Simulation summary

We ran r2SCAN meta-GGA on cristobalite-type boron orthophosphate (at 600 K) and found that its phonon thermal conductivity is 22 W/(m K), its isotopically pure κ$_{ph}$ is 22 W/(m K), its polycrystalline lattice thermal conductivity (100 nm grain size) is 16 W/(m K), its lattice thermal diffusivity (D$_{lat}$) is 7.1 mm²/s, its isochoric heat capacity Cv is 3.14 MJ/(m³ K) and its heat-capacity-weighted anharmonic phonon linewidth as a percentage of frequency is 1.5.
When Ho-211 (BaHo$_{2}$CuO$_{5}$) (at 600 K) is calculated with r2SCAN meta-GGA, the phononic part of the thermal conductivity for heat flow along the crystallographic a axis is 2.4 W/(m K), the lattice thermal conductivity κ$_{l}$ in the b direction is 2.7 W/(m K) and the lattice thermal conductivity along the c axis is 2.1 W/(m K).
When CoMoTeO$_{6}$ (space group P2$_{1}$2$_{1}$2, no. 18) (at 300 K) is calculated with r²SCAN+U+rVV10, the phonon thermal conductivity is 2.6 W/(m K), the isotopically pure κ$_{ph}$ is 2.6 W/(m K), the polycrystalline lattice thermal conductivity (100 nm grain size) is 2.2 W/(m K), the lattice thermal diffusivity (D$_{lat}$) is 1.1 mm²/s, the isochoric heat capacity Cv is 2.46 MJ/(m³ K) and the heat-capacity-weighted anharmonic phonon linewidth as a percentage of frequency is 3.0.
We ran r2SCAN meta-GGA on LiSrBO$_{3}$ (space group P2$_{1}$/c, no. 14) (at 600 K) and found that its phononic part of the thermal conductivity for heat flow along the crystallographic a axis is 1.4 W/(m K), its lattice thermal conductivity κ$_{l}$ in the b direction is 2.0 W/(m K) and its lattice thermal conductivity along the c axis is 1.6 W/(m K).
When La$_{2}$O$_{2}$(O$_{2}$) (space group C2/m, no. 12) (at 300 K) is calculated with r2SCAN meta-GGA, the phonon thermal conductivity is 6.9 W/(m K), the isotopically pure κ$_{ph}$ is 6.9 W/(m K), the polycrystalline lattice thermal conductivity (100 nm grain size) is 5.1 W/(m K), the lattice thermal diffusivity (D$_{lat}$) is 3.0 mm²/s and the isochoric heat capacity Cv is 2.30 MJ/(m³ K).
We ran r2SCAN meta-GGA on potassium neodymium double tungstate (KNdW$_{2}$O$_{8}$) (space group C2/m, no. 12) (at 300 K) and found that its phononic part of the thermal conductivity for heat flow along the crystallographic a axis is 2.9 W/(m K), its lattice thermal conductivity κ$_{l}$ in the b direction is 2.5 W/(m K) and its lattice thermal conductivity along the c axis is 2.8 W/(m K).
We ran r2SCAN meta-GGA on scandium orthotantalate (ScTaO$_{4}$) (space group Pnc2, no. 30) (at 600 K) and found that its phonon thermal conductivity is 4.7 W/(m K), its isotopically pure κ$_{ph}$ is 4.7 W/(m K), its polycrystalline lattice thermal conductivity (100 nm grain size) is 3.6 W/(m K), its lattice thermal diffusivity (D$_{lat}$) is 1.4 mm²/s, its isochoric heat capacity Cv is 3.27 MJ/(m³ K) and its heat-capacity-weighted anharmonic phonon linewidth as a percentage of frequency is 3.8.
We ran r²SCAN+U on CoBO$_{3}$ (space group R-3c, no. 167) (at 600 K) and found that its phononic part of the thermal conductivity for heat flow along the crystallographic a axis is 30 W/(m K), its lattice thermal conductivity κ$_{l}$ in the b direction is 30 W/(m K) and its lattice thermal conductivity along the c axis is 28 W/(m K).
When CoSb$_{2}$O$_{4}$ (space group P4$_{2}$/m, no. 84) (at 300 K) is calculated with r²SCAN+U, the phononic part of the thermal conductivity for heat flow along the crystallographic a axis is 2.4 W/(m K), the lattice thermal conductivity κ$_{l}$ in the b direction is 2.4 W/(m K) and the lattice thermal conductivity along the c axis is 3.2 W/(m K).
We ran r2SCAN meta-GGA on wurtzite-derived Zn$_{2}$PN$_{3}$ (at 300 K) and found that its phonon thermal conductivity is 30 W/(m K), its isotopically pure κ$_{ph}$ is 31 W/(m K), its polycrystalline lattice thermal conductivity (100 nm grain size) is 9.3 W/(m K), its lattice thermal diffusivity (D$_{lat}$) is 11 mm²/s, its isochoric heat capacity Cv is 2.64 MJ/(m³ K) and its heat-capacity-weighted anharmonic phonon linewidth as a percentage of frequency is 1.1.
We ran r2SCAN meta-GGA on YSc$_{3}$O$_{6}$ (space group P2$_{1}$/m, no. 11) (at 600 K) and found that its phononic part of the thermal conductivity for heat flow along the crystallographic a axis is 2.9 W/(m K), its lattice thermal conductivity κ$_{l}$ in the b direction is 4.8 W/(m K) and its lattice thermal conductivity along the c axis is 3.3 W/(m K).
When olivine MgNiSiO$_{4}$ (at 600 K) is calculated with r²SCAN+U, the phonon thermal conductivity is 5.2 W/(m K), the isotopically pure κ$_{ph}$ is 5.2 W/(m K), the polycrystalline lattice thermal conductivity (100 nm grain size) is 4.2 W/(m K), the lattice thermal diffusivity (D$_{lat}$) is 1.4 mm²/s, the isochoric heat capacity Cv is 3.61 MJ/(m³ K) and the heat-capacity-weighted anharmonic phonon linewidth as a percentage of frequency is 3.0.
We ran r²SCAN+U on γ-manganese(IV) oxide (space group C2/m, no. 12) (at 600 K) and found that its phonon thermal conductivity is 24 W/(m K), its isotopically pure κ$_{ph}$ is 24 W/(m K), its polycrystalline lattice thermal conductivity (100 nm grain size) is 16 W/(m K), its lattice thermal diffusivity (D$_{lat}$) is 6.2 mm²/s, its isochoric heat capacity Cv is 3.85 MJ/(m³ K) and its heat-capacity-weighted anharmonic phonon linewidth as a percentage of frequency is 1.2.
We ran r2SCAN meta-GGA on chromium sesquiselenide (Cr$_{2}$Se$_{3}$) (space group P-31c, no. 163) (at 300 K) (remark: metallic, and in good metals electrons carry most of the heat; the lattice part leaves out scattering by electrons, so may be too high) and found that its phononic part of the thermal conductivity for heat flow along the crystallographic a axis is 7.7 W/(m K), its lattice thermal conductivity κ$_{l}$ in the b direction is 7.7 W/(m K) and its lattice thermal conductivity along the c axis is 4.6 W/(m K).
We ran r²SCAN+rVV10 on alpha-V2O5 (space group Pmmn) (at 600 K) and found that its phonon thermal conductivity is 3.6 W/(m K), its isotopically pure κ$_{ph}$ is 3.6 W/(m K), its polycrystalline lattice thermal conductivity (100 nm grain size) is 3.2 W/(m K), its lattice thermal diffusivity (D$_{lat}$) is 1.2 mm²/s, its isochoric heat capacity Cv is 3.01 MJ/(m³ K) and its heat-capacity-weighted anharmonic phonon linewidth as a percentage of frequency is 5.6.
We ran r²SCAN+rVV10 on CsLuS2 (space group R-3m) (at 600 K) and found that its phononic part of the thermal conductivity for heat flow along the crystallographic a axis is 2.1 W/(m K), its lattice thermal conductivity κ$_{l}$ in the b direction is 2.1 W/(m K) and its lattice thermal conductivity along the c axis is 1.4 W/(m K).
When wurtzite cadmium(II) telluride (at 300 K) is calculated with r²SCAN+rVV10, the phonon thermal conductivity is 3.9 W/(m K), the isotopically pure κ$_{ph}$ is 4.0 W/(m K), the polycrystalline lattice thermal conductivity (100 nm grain size) is 2.1 W/(m K), the lattice thermal diffusivity (D$_{lat}$) is 3.4 mm²/s, the isochoric heat capacity Cv is 1.17 MJ/(m³ K) and the heat-capacity-weighted anharmonic phonon linewidth as a percentage of frequency is 3.0. Measurements on CdTe (zincblende, F-43m) find a thermal conductivity of 0.06 W/(cm K).
When La$_{3}$ScO$_{6}$ (space group Cmc2$_{1}$, no. 36) (at 600 K) is calculated with r2SCAN meta-GGA, the phononic part of the thermal conductivity for heat flow along the crystallographic a axis is 1.6 W/(m K), the lattice thermal conductivity κ$_{l}$ in the b direction is 1.3 W/(m K) and the lattice thermal conductivity along the c axis is 2.0 W/(m K).
We ran r2SCAN meta-GGA on TlGe$_{3}$TaO$_{9}$ (space group P-6c2, no. 188) (at 300 K) and found that its phononic part of the thermal conductivity for heat flow along the crystallographic a axis is 0.75 W/(m K) and its lattice thermal conductivity κ$_{l}$ in the b direction is 0.75 W/(m K).
We ran r2SCAN meta-GGA on Ca$_{2}$CdTeO$_{6}$ (space group P2$_{1}$/c, no. 14) (at 300 K) and found that its phonon thermal conductivity is 2.4 W/(m K), its isotopically pure κ$_{ph}$ is 2.5 W/(m K), its polycrystalline lattice thermal conductivity (100 nm grain size) is 2.0 W/(m K), its lattice thermal diffusivity (D$_{lat}$) is 0.96 mm²/s, its isochoric heat capacity Cv is 2.55 MJ/(m³ K) and its heat-capacity-weighted anharmonic phonon linewidth as a percentage of frequency is 3.7.
When InV$_{2}$O$_{6}$ (space group P-1, no. 2) (at 600 K) is calculated with r²SCAN+U, the phonon thermal conductivity is 2.8 W/(m K), the isotopically pure κ$_{ph}$ is 2.8 W/(m K), the polycrystalline lattice thermal conductivity (100 nm grain size) is 2.4 W/(m K), the lattice thermal diffusivity (D$_{lat}$) is 0.83 mm²/s, the isochoric heat capacity Cv is 3.31 MJ/(m³ K) and the heat-capacity-weighted anharmonic phonon linewidth as a percentage of frequency is 6.2.
When CoMn$_{2}$SiO$_{4}$ (space group Cm, no. 8) (at 600 K) is calculated with r²SCAN+U, the phononic part of the thermal conductivity for heat flow along the crystallographic a axis is 1.9 W/(m K), the lattice thermal conductivity κ$_{l}$ in the b direction is 2.0 W/(m K) and the lattice thermal conductivity along the c axis is 1.6 W/(m K).
We ran r²SCAN+rVV10 on Ca$_{2}$LaInTe$_{4}$ (space group P2/m, no. 10) (at 300 K) and found that its phononic part of the thermal conductivity for heat flow along the crystallographic a axis is 2.7 W/(m K), its lattice thermal conductivity κ$_{l}$ in the b direction is 2.9 W/(m K) and its lattice thermal conductivity along the c axis is 2.7 W/(m K).
We ran r2SCAN meta-GGA on trizirconium tetranitride (Zr$_{3}$N$_{4}$) (space group R-3m, no. 166) (at 300 K) and found that its phonon thermal conductivity is 5.0 W/(m K), its isotopically pure κ$_{ph}$ is 5.1 W/(m K), its polycrystalline lattice thermal conductivity (100 nm grain size) is 4.0 W/(m K), its lattice thermal diffusivity (D$_{lat}$) is 2.0 mm²/s, its isochoric heat capacity Cv is 2.53 MJ/(m³ K) and its heat-capacity-weighted anharmonic phonon linewidth as a percentage of frequency is 5.1.